1. CsSrBr3 (space group Pnma, #62): PBEsol calculated smallest direct gap 4.391 eV
2. GaBAs2 (space group P-4m2, #115): HSE06 calculated smallest direct gap 1.364 eV
3. Al3As2Sb (space group I-4m2, #119): LDA calculated smallest direct gap 1.171 eV
4. Cd5HgSe3Te3 (010) surface (space group Cm, #8), 20.0 Å thick layer: PBE calculated smallest direct gap 0.619 eV
5. PtS (space group P42/mmc, #131), under an applied pressure of 12 GPa: PBEsol calculated smallest direct gap 0.666 eV [experiment: PtS (P42/mmc) at ambient pressure: optical gap 0.8 eV (300 K, direct)]
6. YAuO2 (space group P63/mmc, #194): GW (G₀W₀@PBE) calculated smallest direct gap 3.699 eV
7. rock-salt NaBr, -1.5% biaxial strain parallel to (110): HSE06 calculated smallest direct gap 5.286 eV [experiment: unstrained NaBr (NaCl structure, Fm-3m): band gap 7.5 eV]
8. TiSiO4 (100) surface (space group Pmn21, #31), 5.6 Å thick layer: PBE (remark: doubtful: a label or description may not fit the structure that was computed) calculated smallest direct gap 3.148 eV
9. ZnO (space group F-43m), +2.4% uniaxial strain along [110]: PBE+D3(BJ) calculated smallest direct gap 0.581 eV [experiment: unstrained ZnO (zinc blende, F-43m): band gap 3.27 eV]
10. BNO4 (space group I-4, #82): HSE06@PBE calculated smallest direct gap 9.221 eV
11. rock-salt RbCl (space group Fm-3m, #225): r2SCAN calculated smallest direct gap 5.585 eV [experiment: band gap 8.29 eV]
12. zinc-blende BeSe (space group F-43m, #216), -2.4% uniaxial deformation along [110]: B3LYP calculated smallest direct gap 5.938 eV [experiment: unstrained BeSe (zincblende, F-43m): smallest direct gap 5.5 eV (direct gap at zone centre)]
13. CsBr2F (space group P4/mmm, #123): PBEsol calculated smallest direct gap 1.777 eV
14. chalcopyrite AgGaTe2: GLLB-SC calculated smallest direct gap 0.834 eV [experiment: band gap 1.32 eV (chalcopyrite, 300 K)]
15. zinc-blende ZnS (space group F-43m, #216): mBJ calculated smallest direct gap 3.789 eV [experiment: band gap 3.68 eV (cubic, 298 K)]
16. rock-salt CaS (space group Fm-3m, #225), +1.2% uniaxial deformation along [001]: GW (G₀W₀@PBE) calculated smallest direct gap 4.963 eV [experiment: unstrained CaS (NaCl type, Fm-3m): smallest direct gap 5.34 eV (single crystal, 2 K, direct gap at X point)]